Q: What does r2SCAN + spin-orbit coupling give for Ga₇Pd₃ (Im-3m) (remark: The undoped crystal's own electrons and holes change the coefficient by 10 μV/K or more up to 10²¹ per cm³ at 300 K, up to 10²¹ at 600 K and up to 10²¹ at 900 K, and the second set's often at heavier doping and lower temperature too. Those values hang on the overlap, and on giving electrons and holes the same relaxation time. HSE06 gives these bands no gap)?
A: The S_undoped(300 K) is 2 μV K⁻¹, the S_undoped(600 K) is 3 μV K⁻¹ and the S_undoped(900 K) is 5 μV K⁻¹.

Q: What does HSE06 + spin-orbit coupling give for Cu₂S₂TeZr (C2/m)?
A: The S_undoped(300 K) is 490 μV K⁻¹, the S_undoped(600 K) is 277 μV K⁻¹ and the S_undoped(900 K) is 209 μV K⁻¹.

Task: estimate the r2SCAN + spin-orbit coupling result for ordered Bi₂Te₂.₅S₀.₅ (Cm) (remark: The undoped crystal's own electrons and holes change the coefficient by 10 μV/K or more up to 10¹⁹ per cm³ at 300 K, up to 10²⁰ at 600 K and up to 10²⁰ at 900 K, and the second set's often at heavier doping and lower temperature too. Those values, of which some even have their sign reversed, hang on the gap, and on giving electrons and holes the same relaxation time. r2SCAN usually makes a gap too narrow. HSE06 gives these bands a gap of 0.04 eV).
Answer: intrinsic Seebeck coefficient along the least conductive principal axis at 300 K 114 μV K⁻¹, intrinsic Seebeck coefficient along the least conductive principal axis at 600 K 204 μV K⁻¹ and intrinsic Seebeck coefficient along the least conductive principal axis at 900 K 176 μV K⁻¹

Task: estimate the HSE06 + spin-orbit coupling result for Ba₂BiO₄ (P1).
Answer: intrinsic Seebeck coefficient along the least conductive principal axis at 300 K -320 μV K⁻¹, intrinsic Seebeck coefficient along the least conductive principal axis at 600 K -30 μV K⁻¹ and intrinsic Seebeck coefficient along the least conductive principal axis at 900 K 74 μV K⁻¹